| compound | symmetry | system | functional | remark | highest power factor normalised by the relaxation time at 300 K [×10¹⁰ W/(m K² s)] | highest power factor normalised by the relaxation time at 600 K [×10¹⁰ W/(m K² s)] | highest power factor normalised by the relaxation time at 900 K [×10¹⁰ W/(m K² s)] |
|---|---|---|---|---|---|---|---|
| MgCdS2 | R3m | holes | HSE06 with spin–orbit coupling | - | 13 | 31 | 52 |
| Y3BiO3 | C2/m | electrons | HSE06 with spin–orbit coupling | - | 14 | 20 | 25 |
| Cd2 Ge1 P4 | Pnma | mobile holes (h⁺) | r²SCAN with spin–orbit coupling | The undoped crystal's own electrons and holes change the coefficient by 10 μV/K or more up to 10¹⁸ per cm³ at 900 K, and the second set's often at heavier doping and lower temperature too. Those values hang on the gap, and on giving electrons and holes the same relaxation time. r2SCAN usually makes a gap too narrow. HSE06 gives these bands a gap of 1.26 eV | 7.3 | 21 | 37 |
| cubic perovskite cesium strontium chloride | - | mobile holes (h⁺) | HSE06 with spin–orbit coupling | - | 24 | 41 | 46 |
| BaSrSn | Pnma | holes | HSE06 with spin–orbit coupling | - | 6.2 | 12 | 15 |
| Ca1 In4 Ir1 | Pmma | mobile holes (h⁺) | r²SCAN with spin–orbit coupling | The undoped crystal's own electrons and holes change the coefficient by 10 μV/K or more up to 10²¹ per cm³ at 300 K, up to 10²¹ at 600 K and up to 10²¹ at 900 K, and the second set's often at heavier doping and lower temperature too. Those values, of which some even have their sign reversed, hang on the overlap, and on giving electrons and holes the same relaxation time. HSE06 gives these bands no gap | 0.0028 | 0.056 | 0.17 |
| gamma-indium(II) selenide | - | mobile holes (h⁺) | r²SCAN with spin–orbit coupling | The undoped crystal's own electrons and holes change the coefficient by 10 μV/K or more up to 10¹⁸ per cm³ at 900 K, and the second set's often at heavier doping and lower temperature too. Those values hang on the gap, and on giving electrons and holes the same relaxation time. r2SCAN usually makes a gap too narrow. HSE06 gives these bands a gap of 1.13 eV | 5.5 | 13 | 22 |
| C10H26IKN2O6 | P-1 | holes | HSE06 with spin–orbit coupling | The holes are so heavy that they may hop rather than move in bands, which the calculation assumes | 2.4 | 2.0 | 1.5 |